monoclinic AuCu4Ag2In2 intermetallic in C2/m, No. 12; DFT-PBEsol; volume of the conventional unit cell (18 atoms) 275.5 Å³; volume per atom 15.31 Å³
InGa3P2Sb2 in P-4m2; r2SCANh+SOC; volume of the conventional unit cell 204.6 Å³; number of formula units Z 1; volume per atom 25.58 Å³
orthorhombic Al3GaP2As2 in Amm2, No. 38; TM; volume of the conventional unit cell 341.7 Å³; number of atoms in the cell 16
ZrSnO3 in R-3; MS2; volume of the conventional unit cell (hexagonal axes) 552.3 Å³; number of formula units Z 6
monoclinic EuKPSe4 in P21/m, No. 11; LAK; volume of the conventional unit cell (Z = 2) 423.2 Å³; volume per atom 30.23 Å³
rhombohedral yttrium iridium oxide (Y13Ir3O24) in R-3, No. 148; DFT-HSE06; volume of the conventional unit cell (hexagonal axes) 1663 Å³; number of atoms in the cell 120
monoclinic yttrium scandium aluminum nitride (YSc3AlN5) in Cm, No. 8; PET-OMAD-S (machine-learned potential); volume of the conventional unit cell 225.8 Å³; number of formula units Z 2
B32 InLi; DFT-PBE; volume of the conventional unit cell (Z = 8) 328.5 Å³
orthorhombic Cd3Mg2Se2Te3 in Imm2, No. 44; DFT-HSE06; volume of the conventional unit cell 638.8 Å³; number of formula units Z 2
trigonal calcium magnesium telluride (Ca5MgTe6) in P31m, No. 157; DFT-r2SCAN; volume of the conventional unit cell (12 atoms) 464.1 Å³; volume per atom 38.67 Å³
orthorhombic Sc5ZrRh6 intermetallic in Cmmm, No. 65; DFT-r2SCAN; volume of the conventional unit cell (Z = 2) 403.0 Å³
monoclinic FeCr3O8H4 in Cm, No. 8; DFT-r2SCAN; volume of the conventional unit cell (32 atoms) 254.4 Å³
hexagonal titanium zinc aluminum nitride (Ti4ZnAlN2) in P-6m2, No. 187; DFT (LDA); volume of the conventional unit cell (Z = 1) 100.2 Å³; volume per atom 12.53 Å³
orthorhombic La5ScIn6 intermetallic in Immm, No. 71; DFT-r2SCAN; volume of the conventional unit cell (Z = 2) 704.4 Å³
A15 SnV3; GAM; volume of the conventional unit cell (Z = 2) 121.6 Å³
orthorhombic CdCaPCl in Pmm2, No. 25; PET-OMat-S (machine-learned potential); volume of the conventional unit cell 97.20 Å³; number of atoms in the cell 4
CoPdNi2 in R3m; DFT-PBE; volume of the conventional unit cell (hexagonal axes, 12 atoms) 146.2 Å³
V6AlSn in Pm-3; DFT (LDA) (remark: doubtful); volume of the conventional unit cell 110.0 Å³; number of formula units Z 1
Sn2Mo3O8 in R3m; r2SCAN+rVV10; volume of the conventional unit cell (hexagonal axes, Z = 3) 574.9 Å³
monoclinic Sn2Fe2Ag4Se7S in Pm, No. 6; DFT-PBEsol; volume of the conventional unit cell 397.1 Å³; number of formula units Z 1
trigonal calcium zinc nitride (CaZn2N2) in P-3m1, No. 164; DFT-PBE; volume of the conventional unit cell (5 atoms) 63.26 Å³
triclinic barium lanthanum niobium arsenide (Ba2La2NbAs5) in P-1, No. 2; DFT-r2SCAN; volume of the conventional unit cell (Z = 2) 599.2 Å³
tetragonal CaCo4Ga8 intermetallic in I4/mmm, No. 139; DFT-r2SCAN; volume of the conventional unit cell (26 atoms) 372.8 Å³
rhombohedral Ga4HgAs4Se in R3m, No. 160; DFT-r2SCAN; volume of the conventional unit cell (hexagonal axes) 715.8 Å³; number of atoms in the cell 30; volume per atom 23.86 Å³